Simulation summary

[DFT-HSE06] Ba2CoNbO6 in I4/mmm: computed minimum direct band gap = 2.62 eV
[DFT-HSE06] GdSbBr6 in C2: computed minimum direct band gap = 3.83 eV, computed band gap with SOC = 3.53 eV
[DFT-r2SCAN] Ga2Sr3N4 in Pnna, no. 52: computed minimum direct band gap = 2.15 eV
[DFT-HSE06] SrMn2P2O8 in R-3, no. 148: computed minimum direct band gap = 5.86 eV